Simulation summary

Task: estimate the PET-OMAD-S (machine-learned potential) result for hexagonal GeKP in P63mc, #186.
Answer: lowest optical phonon frequency at Γ (imaginary shown as negative) 55.86 cm⁻¹

Q: What does r2SCAN give for orthorhombic Al4As3Sb in Pmm2, #25 (under an applied pressure of 3 GPa)?
A: The lowest optical phonon frequency at Γ (imaginary shown as negative) is 70.00 cm⁻¹, the direction-averaged lattice contribution to the thermal conductivity at 300 K is 52.19 W m-1 K-1 and the isotopically pure lattice thermal conductivity κ_pure at 300 K, averaged over x, y and z is 52.91 W m-1 K-1.

Q: What does PET-OMat-S (machine-learned potential) give for trigonal CaGa2Li2Y in P-3m1, #164?
A: The lowest optical phonon frequency at Γ (imaginary shown as negative) is 91.55 cm⁻¹.

Q: What does PBEsol give for rhombohedral Al2As3In3Sb2 in R3m, #160 (uniaxial ε_[1-100] = +2%, ε_⊥ = 0)?
A: The lowest optical phonon frequency at Γ (imaginary shown as negative) is 28.68 cm⁻¹.

Q: What does r2SCAN give for tetragonal BiCu2LaO2S2 in P4mm, #99?
A: The lowest optical phonon frequency at Γ (imaginary shown as negative) is 48.01 cm⁻¹.

Q: What does WC give for tetragonal AuBaMg in P4/nmm, #129 (remark: doubtful: it relaxed to a cell whose proportions differ from the given one's by over 8%)?
A: The lowest optical phonon frequency at Γ (imaginary shown as negative) is 54.38 cm⁻¹.

Task: estimate the HSE06 result for tetragonal Nb2Pd in I4/mcm, #140 (same cell size and shape as Nb2Ni).
Answer: lowest optical phonon frequency at Γ (imaginary shown as negative) 71.07 cm⁻¹

Q: What does PBEsol give for orthorhombic CoLaY in Immm, #71 (under an applied pressure of 2 GPa)?
A: The lowest optical phonon frequency at Γ (imaginary shown as negative) is 59.47 cm⁻¹.